Simulation summary

compound & space group & system & functional & result \\
\hline
CdCl2-type NiI2 & R-3m & at 300 K & r²SCAN+U+rVV10 & median mean free path Λ of thermal energy carriers 20 nm; median velocity of the phonons responsible for heat conduction 1.7 km/s; median τ of heat-carrying phonons 11 ps \\
BaV2(P2O7)2 & P-1 & at 300 K & r²SCAN+U & median mean free path Λ of thermal energy carriers 14 nm; median velocity of the phonons responsible for heat conduction 2.7 km/s; median τ of heat-carrying phonons 5.7 ps \\
barite (BaO$_4$S) & - & at 300 K & r²SCAN & median mean free path Λ of thermal energy carriers 4.9 nm; median velocity of the phonons responsible for heat conduction 2.0 km/s \\
CaAl4O7 & C2/c & at 300 K & r²SCAN & median mean free path Λ of thermal energy carriers 41 nm; median velocity of the phonons responsible for heat conduction 3.7 km/s; median τ of heat-carrying phonons 9.0 ps \\